Computed values

crystal; space group; system; functional; remark; result
MnInAl₂; I4/mmm, #139; -; DFT (r2SCAN); -; "mean density of states in a window of roughly ±0.2 eV centred on E_F 0.449 states/eV per atom; average electron speed at the Fermi level 7.441 10⁵ m/s; spin polarisation of the electronic states near the Fermi level -16.17 %; maximum local spin moment 3.653 Bohr magnetons"
CaLaY2Te4; P2/m; -; DFT (r2SCAN); -; mean density of states in a window of roughly ±0.2 eV centred on E_F 0.526 states/eV per atom
Ag₂Cu₃ (101); P4/mmm, #123; 8.3 Å thick film; DFT (PBEsol); doubtful; mean density of states in a window of roughly ±0.2 eV centred on E_F 0.352 states/eV per atom
TiPd₂In; Fm3̄m, #225; -; r2SCAN+SOC; -; mean density of states in a window of roughly ±0.2 eV centred on E_F 0.794 states/eV per atom
Hf₄CN₃; Cmmm, #65; -; LDA+SOC; -; mean density of states in a window of roughly ±0.2 eV centred on E_F 0.272 states/eV per atom
ScTiCo₄; F4̄3m, #216; -; WC; -; mean density of states in a window of roughly ±0.2 eV centred on E_F 1.116 states/eV per atom
HfAl₃; Pm3̄m, #221; under an applied pressure of 12 GPa; GW (G0W0@PBEsol); -; "mean density of states in a window of roughly ±0.2 eV centred on E_F 0.436 states/eV per atom; average electron speed at the Fermi level 7.861 10⁵ m/s"
In₂Al₂NSb₃; R3m, #160; -; LAK; -; mean density of states in a window of roughly ±0.2 eV centred on E_F 0.127 states/eV per atom
Y₃PtZn₃Si₂; P6̄2m, #189; -; DFT (LDA); -; mean density of states in a window of roughly ±0.2 eV centred on E_F 0.430 states/eV per atom
RuCo₃Ni₂; P3m1, #156; -; hybrid DFT (HSE06); -; "mean density of states in a window of roughly ±0.2 eV centred on E_F 0.300 states/eV per atom; spin polarisation of the electronic states near the Fermi level -13.99 %; maximum local spin moment 2.224 Bohr magnetons"
Hf5Ni3; P4/mmm; -; DFT (r2SCAN); -; "mean density of states in a window of roughly ±0.2 eV centred on E_F 0.791 states/eV per atom; G_Hill 49.36 GPa; isotropic Young's modulus in the Voigt–Reuss–Hill (VRH) scheme 132.8 GPa; C11 236.8 GPa; C12 93.00 GPa; C13 109.5 GPa"
WCu₅; P6̄2m, #189; -; DFT (LDA); -; mean density of states in a window of roughly ±0.2 eV centred on E_F 0.399 states/eV per atom
Sc6Sn2C; Fm-3m; on the lattice of Sc6Sn2O; LAK; -; mean density of states in a window of roughly ±0.2 eV centred on E_F 1.059 states/eV per atom
Y₂In; P6₃/mmc, #194; under uniaxial strain of +2.4% in the [11̄00] direction, other dimensions fixed; hybrid DFT (HSE06); -; "mean density of states in a window of roughly ±0.2 eV centred on E_F 1.032 states/eV per atom; ΔE vs. the undeformed cell 4.360 meV per atom; stress along the uniaxial loading direction (positive for tension) 1.964 GPa"
Ti₂ZnN; P6₃/mmc, #194; biaxially strained by +2% in the (0001) plane; hybrid DFT (HSE06); -; "mean density of states in a window of roughly ±0.2 eV centred on E_F 0.323 states/eV per atom; ΔE vs. the undeformed cell 12.62 meV per atom; mean in-plane stress (negative in compression) 7.521 GPa"
Ca2RhGeSn; C2/m; (010) surface, 8.8 Å film; DFT (PBEsol); -; mean density of states in a window of roughly ±0.2 eV centred on E_F 0.513 states/eV per atom
TiSnTaSe₆; P3m1, #156; +2% biaxial strain parallel to (101̄0), zero out-of-plane strain; rVV10; -; "mean density of states in a window of roughly ±0.2 eV centred on E_F 0.399 states/eV per atom; ΔE vs. the undeformed cell 5.169 meV per atom; mean in-plane stress (negative in compression) 1.588 GPa"
ErFe2Si2; I4/mmm; +2% biaxial strain in the (001) plane; rev-vdW-DF2+U; doubtful; mean density of states in a window of roughly ±0.2 eV centred on E_F 1.542 states/eV per atom
Cd₂Sn₂STe₃; P4/mmm, #123; -; WC; -; mean density of states in a window of roughly ±0.2 eV centred on E_F 0.206 states/eV per atom
In4GaAsSb4; R3m; at 1.5 GPa; v2-sregTM; -; mean density of states in a window of roughly ±0.2 eV centred on E_F 0.036 states/eV per atom
Hf5Fe4Pd; P4/mmm; -; DFT (r2SCAN); doubtful; mean density of states in a window of roughly ±0.2 eV centred on E_F 0.348 states/eV per atom
Mn₇Co; R3̄m, #166; -; hybrid DFT (HSE06); -; "mean density of states in a window of roughly ±0.2 eV centred on E_F 0.455 states/eV per atom; spin polarisation of the electronic states near the Fermi level -36.41 %; maximum local spin moment 4.285 Bohr magnetons"
SrSn₂Ge₂; P3̄m1, #164; -; r2SCAN+D3(BJ); -; mean density of states in a window of roughly ±0.2 eV centred on E_F 0.227 states/eV per atom
Mn₂Fe₅Pd; Imm2, #44; -; DFT (PBEsol); not the ground state; "mean density of states in a window of roughly ±0.2 eV centred on E_F 1.139 states/eV per atom; spin polarisation of the electronic states near the Fermi level -4.99 %; maximum local spin moment 2.224 Bohr magnetons"
CoCrF₆; R3̄, #148; -; SCAN; -; "mean density of states in a window of roughly ±0.2 eV centred on E_F 0.641 states/eV per atom; spin polarisation of the electronic states near the Fermi level -100 %; maximum local spin moment 3.116 Bohr magnetons"
ZnZr₃; Pmmn, #59; cell parameters taken from MgZr₃; hybrid DFT (HSE06); -; mean density of states in a window of roughly ±0.2 eV centred on E_F 0.711 states/eV per atom
Heusler TiCu₂Al; -; -; DFT (r2SCAN); -; "mean density of states in a window of roughly ±0.2 eV centred on E_F 0.397 states/eV per atom; average electron speed at the Fermi level 5.333 10⁵ m/s"
Ti₃Si₅Ge; C2, #5; -; DFT (LDA); -; mean density of states in a window of roughly ±0.2 eV centred on E_F 0.419 states/eV per atom
MoPt₂; Immm, #71; biaxially strained by +0.8% in the (100) plane; HISS; -; "mean density of states in a window of roughly ±0.2 eV centred on E_F 0.464 states/eV per atom; average electron speed at the Fermi level 6.838 10⁵ m/s; ΔE vs. the undeformed cell 3.805 meV per atom; mean in-plane stress (negative in compression) 5.200 GPa"
HfFeAl5; P4/mmm; at 5 GPa; DFT (PBEsol); -; mean density of states in a window of roughly ±0.2 eV centred on E_F 0.377 states/eV per atom
P₂Te₃; C2/m, #12; -; DFT (LDA); -; "mean density of states in a window of roughly ±0.2 eV centred on E_F 0.106 states/eV per atom; G_Hill 26.04 GPa; isotropic Young's modulus in the Voigt–Reuss–Hill (VRH) scheme 65.77 GPa; ν_H 0.263"
Ir₅Pt; Cmmm, #65; biaxially strained by +2% in the (001) plane; hybrid DFT (HSE06); -; "mean density of states in a window of roughly ±0.2 eV centred on E_F 0.831 states/eV per atom; ΔE vs. the undeformed cell 20.91 meV per atom; mean in-plane stress (negative in compression) 11.30 GPa"